DFT results

According to r²SCAN, SrSnGeO$_{5}$ in C2/c has a unit cell volume (32 atoms) of 433.3 Å³.
According to GGA-PBEsol, MnFeTi4O8 in F-43m has a unit cell volume (56 atoms) of 599.7 Å³.
At the r²SCAN level, Mn$_{4}$Al$_{5}$Si$_{3}$ in Cm shows a unit cell volume (24 atoms) of 292.3 Å³ and a volume per atom of 12.18 Å³.
According to GGA-PBEsol, BaCaBiBr in R$\bar{3}$m has a unit cell volume (hexagonal axes) of 916.5 Å³ and a number of atoms in the cell of 24.
At the HSE06 level, CaRhSiN in P4/nmm shows a unit cell volume (Z = 2) of 124.6 Å³.
At the GGA-PBEsol level, Ta2ZrV2N5 in P3m1 shows a unit cell volume of 100.3 Å³ and a number of atoms in the cell of 10.
According to r²SCAN+rVV10, Ag$_{3}$BiSe$_{3}$ in P$\bar{3}$1m has a unit cell volume of 335.7 Å³, a number of formula units Z of 2 and a volume per atom of 23.98 Å³.
According to GGA-PBEsol, MgZn$_{2}$O$_{3}$ in P3m1 has a unit cell volume of 142.4 Å³ and a number of atoms in the cell of 12.